Q: What does r2SCAN+U give for the (001) facet of CoMg14CaO16 (space group Pmmm, orthorhombic) (remark: with the H2O split)?
A: The ΔE_ads(H2O) at a metal/metalloid cation site is -0.75 eV and the adsorption energy difference (H2O minus NH3) at a metal or metalloid cation site is -0.17 eV.

Q: What does r2SCAN+rVV10 give for Zn21K2Se22 (space group Pm, monoclinic)?
A: The volume per atom is 22.9 A^3/atom.

Q: What does r2SCAN give for Sn4CoGd2 (space group Amm2, orthorhombic)?
A: The bare plasma frequency ωpl is 2.43 eV, the r.m.s. Fermi speed is 3.59 ×10⁵ m/s, the figure of merit ρ0λ is 31.4 ×10⁻¹⁶ Ω m², the minimum plasma energy ħω_p is 1.77 eV, the ωp,max is 3.33 eV and the resistivity scaling figure of merit ρλ for the best axis is 17.0 ×10⁻¹⁶ Ω m².

Task: estimate the r2SCAN result for Zr8O3N (space group C2/m, monoclinic).
Answer: n(Zr 4d) per atom summed over filled states 2.8, occupied Zr 4d band centre relative to EF -1.90 eV, n(O 2p) per atom summed over filled states 4.9, occupied O 2p band centre relative to EF -6.97 eV, n(N 2p) per atom summed over filled states 4.1 and occupied N 2p band centre relative to EF -5.14 eV

Task: estimate the PET-OMAD-S (machine-learned potential) result for Ba2P (space group Fm-3m, cubic) (remark: without LO-TO splitting).
Answer: highest optical phonon frequency at Γ 186 cm⁻¹

Q: What does r2SCAN+rVV10 with HSE06 band edges give for Pnma SnSe(100) on P42/mnm SnO2(101), fit 3?
A: The VBO (SnSe relative to SnO2) is 2.54 eV and the CBO (SnSe relative to SnO2) is 0.672 eV.

Task: estimate the r2SCAN+D3(BJ) result for CBr4N2S3 (space group Pna21, orthorhombic) (at a pressure of 3 GPa) (remark: without LO-TO splitting).
Answer: highest optical phonon frequency at Γ 1345 cm⁻¹

Task: estimate the r2SCAN+rVV10 result for amorphous silicon germanium strontium oxide (Si0.7Ge0.2Sr0.1O1.9) (remark: a learned potential made the glass).
Answer: material density 2.86 g/cm^3

Q: What does r2SCAN+rVV10 give for B2OS2 (space group P-3m1) (no spin)?
A: The incompressibility is 56 GPa.

Q: What does r2SCAN give for MgSrGe2O6 (space group C2/c, monoclinic)?
A: The incompressibility is 106 GPa.

Q: What does r2SCAN give for Nd3Sb5O12 (space group I-43m)?
A: The n(O 2p) per atom summed over filled states is 5.0 and the centroid of the occupied O 2p PDOS (E_VBM = 0) is -2.70 eV.

Task: estimate the r2SCAN result for monoclinic Mo2BaTeO9.
Answer: stiffness coefficient c11 77.8 GPa, stiffness coefficient c12 32.5 GPa, stiffness coefficient c13 31.9 GPa, stiffness coefficient c22 116 GPa, stiffness coefficient c23 47.0 GPa and stiffness coefficient c33 110 GPa

Q: What does r2SCAN+U+rVV10 give for Mn2AgRb3Cl9 (space group P-3m1, trigonal)?
A: The magnetic moment per atom is 0.60 μB per atom.

Task: estimate the PBEsol result for YCu4Al2 (space group I4/mmm).
Answer: D(E) averaged from about 0.2 eV below to about 0.2 eV above EF 0.382 states/eV per atom, shear modulus (VRH average) 57.39 GPa, VRH-averaged elastic modulus E 148.6 GPa, single-crystal elastic constant C11 221.4 GPa, single-crystal elastic constant C12 91.73 GPa and single-crystal elastic constant C13 55.17 GPa

Task: estimate the PET-OMat-S (machine-learned potential) result for Cu2CdGeTe4 (space group I-42m) (+1% uniaxial strain along [001]).
Answer: volume per atom 29.6 A^3/atom

Task: estimate the HSE06 with spin–orbit coupling result for electrons in BiBaSe2F (space group P4/nmm, tetragonal).
Answer: S (300 K, doping 1e+18 cm⁻³) -460 uV/K, S (300 K, doping 1e+19 cm⁻³) -262 uV/K and S (300 K, doping 1e+20 cm⁻³) -83 uV/K

Q: What does Boltzmann equation in the hybrid HSE06 give for inverse spinel SnMg2O4 (space group Imma, orthorhombic)?
A: The proportion of lattice thermal conductivity due to interband phonon tunnelling at room temperature (Boltzmann transport, HSE06) is 1.67 %, the ratio of the largest to the smallest principal lattice thermal conductivity at room temperature calculated with the HSE06 hybrid functional is 1.43, the phonon thermal conductivity κph at room temperature in the direction of poorest heat conduction, calculated with HSE06 is 19.72 W m⁻¹ K⁻¹, the mode-averaged phonon linewidth normalized by frequency at room temperature with the HSE06 hybrid functional is 0.9 % and the orientationally averaged κph at room temperature from the BTE with HSE06 force constants is 22.80 W m⁻¹ K⁻¹.

Q: What does HSE06 give for the nitrogen–vacancy complex (N_S–V_Mo) in 2H-MoS2 (remark: the host may rearrange around N_S–v_Mo(-3); N_S–v_Mo(-3) may not be converged; N_S–v_Mo can rearrange into a lower defect; v_Mo(-3) may not be converged)?
A: The E_bind (energy cost of separating the pair) for EF at the CBM is -0.43 eV.

Q: What does r2SCAN give for interstitial B in Fe15Ir (space group Pm-3m)?
A: The Eb of one added B atom is -0.64 eV, the relaxation volume Ω_rel of an interstitial boron atom is 11.0 Å^3 and the change in total cell magnetisation on addition of one boron atom is -1.19 μB.

Q: What does r2SCAN+rVV10 give for Bi2BaSe4 (space group Cmcm, orthorhombic)?
A: The mean atoms-in-molecules (AIM) charge on Ba is 1.46 e, the mean atoms-in-molecules (AIM) charge on Bi is 1.19 e and the mean atoms-in-molecules (AIM) charge on Se is -0.96 e.

Q: What does r2SCAN+U give for Cs4MoF7 (space group C2/m)?
A: The ⟨μ_spin(Mo)⟩ including induced moments is 3 μB.

Task: estimate the r2SCAN result for Zr6C2NSe3 (space group C2/m).
Answer: mean atoms-in-molecules (AIM) charge on Zr 1.73 e, mean atoms-in-molecules (AIM) charge on C -2.25 e, mean atoms-in-molecules (AIM) charge on N -1.97 e and mean atoms-in-molecules (AIM) charge on Se -1.30 e

Q: What does r2SCAN+rVV10 give for the (100) facet of In2BiTe4 (space group P4/nnc, tetragonal) (outermost layer Te, subsurface Te and BiIn2)?
A: The γ_surf is 0.31 J m-2.

Q: What does r2SCAN give for the (10-10) facet of 2H-InAgO2 (outermost layer AgO2, subsurface 2 In, from the bulk band edges)?
A: The surface electron affinity χ is 5.13 eV.